- ordered Mg₀.₇₅Zn₀.₂₅O (Pmmm), p-type conduction: r2SCAN+SOC Seebeck coefficient (1e+18 cm⁻³ doping, 600 K) 740 μV/K, Seebeck coefficient (1e+19 cm⁻³ doping, 600 K) 542 μV/K, Seebeck coefficient (1e+20 cm⁻³ doping, 600 K) 345 μV/K, Seebeck coefficient (1e+21 cm⁻³ doping, 600 K) 165 μV/K
- Ba₂YScS₅ (Cmc2₁), p-type conduction: HSE06+SOC Seebeck coefficient (1e+18 cm⁻³ doping, 600 K) 576 μV/K, Seebeck coefficient (1e+19 cm⁻³ doping, 600 K) 380 μV/K, Seebeck coefficient (1e+20 cm⁻³ doping, 600 K) 195 μV/K, Seebeck coefficient (1e+21 cm⁻³ doping, 600 K) 73 μV/K
- sulfohalite (Na₆(SO₄)₂ClF), n-type conduction: HSE06+SOC Seebeck coefficient (1e+18 cm⁻³ doping, 600 K) -506 μV/K, Seebeck coefficient (1e+19 cm⁻³ doping, 600 K) -310 μV/K, Seebeck coefficient (1e+20 cm⁻³ doping, 600 K) -133 μV/K
- half-Heusler VRuSb, p-type conduction: r2SCAN+SOC (remark: The undoped crystal's own electrons and holes change the coefficient by 10 μV/K or more up to 10¹⁹ per cm³ at 600 K and up to 10²⁰ at 900 K, and the second set's often at heavier doping and lower temperature too. Those values, of which some even have their sign reversed, hang on the gap, and on giving electrons and holes the same relaxation time. HSE06 gives these bands a gap of 1.05 eV) Seebeck coefficient (1e+18 cm⁻³ doping, 600 K) 23 μV/K, Seebeck coefficient (1e+19 cm⁻³ doping, 600 K) 405 μV/K, Seebeck coefficient (1e+20 cm⁻³ doping, 600 K) 346 μV/K, Seebeck coefficient (1e+21 cm⁻³ doping, 600 K) 172 μV/K
- Cd₄BeSe₅ (I-4), p-type conduction: HSE06+SOC Seebeck coefficient (1e+18 cm⁻³ doping, 600 K) 612 μV/K, Seebeck coefficient (1e+19 cm⁻³ doping, 600 K) 415 μV/K, Seebeck coefficient (1e+20 cm⁻³ doping, 600 K) 226 μV/K, Seebeck coefficient (1e+21 cm⁻³ doping, 600 K) 87 μV/K
- VO(AsO4) (Pnma), holes: HSE06+SOC Seebeck coefficient (1e+18 cm⁻³ doping, 600 K) 781 μV/K, Seebeck coefficient (1e+19 cm⁻³ doping, 600 K) 582 μV/K, Seebeck coefficient (1e+20 cm⁻³ doping, 600 K) 384 μV/K, Seebeck coefficient (1e+21 cm⁻³ doping, 600 K) 188 μV/K
- Bi₆SeO₁₂ (R-3), p-type conduction: r2SCAN+SOC Seebeck coefficient (1e+18 cm⁻³ doping, 600 K) 742 μV/K, Seebeck coefficient (1e+19 cm⁻³ doping, 600 K) 544 μV/K, Seebeck coefficient (1e+20 cm⁻³ doping, 600 K) 347 μV/K, Seebeck coefficient (1e+21 cm⁻³ doping, 600 K) 159 μV/K
- Pb2ZrTiO6 (Cm), holes: r2SCAN+SOC Seebeck coefficient (1e+18 cm⁻³ doping, 600 K) 568 μV/K, Seebeck coefficient (1e+19 cm⁻³ doping, 600 K) 372 μV/K, Seebeck coefficient (1e+20 cm⁻³ doping, 600 K) 201 μV/K, Seebeck coefficient (1e+21 cm⁻³ doping, 600 K) 109 μV/K